compound & symmetry & system & theory & theoretical energy gap [eV] & experimental value \\
\hline
lithium iodate & #173 & pressurized to 2.5 GPa & AM05 & 2.39 & LiIO3 (P63) at ambient pressure: optical gap = 4.0 eV (single crystal, approximate one-photon absorption edge) \\
LiScAlBiO6 & R3 & +1.5% uniaxial strain along [1-100] & r2SCAN+SOC & 1.74 & - \\
Fe1 Na1 P1 & #129 & pressurized to 4.5 GPa & vdW-DF-cx & 0.00 & - \\
N2 O3 Y6 & #12 & in the unit cell of Sc6O3N2 & HSE & 0.00 & - \\
Bi2 Cd1 Ge1 O6 & #60 & - & HSE & 3.16 & - \\
Ag1 Bi2 Sb1 Te4 & #10 & - & HSE & 0.00 & - \\
As3 Sr3 Y1 & #161 & treated as non-magnetic & r²SCAN & 1.26 & - \\
MoCl3 & R-3c & - & r²SCAN & 1.49 & - \\
karrooite (magnesium dititanate) & - & +0.8% (010) biaxial strain & HSE & 4.40 & unstrained MgTi2O5 (Cmcm): band gap = 3.6 eV (298 K) \\
La5Sb4As & I4/mmm & - & HSE & 0.00 & - \\
Al2 In2 S1 Te3 & #156 & +1% (0001) biaxial strain & r2SCANh & 1.21 & - \\
Ag2 S6 Ti1 V2 & #12 & - & HSE & 0.61 & - \\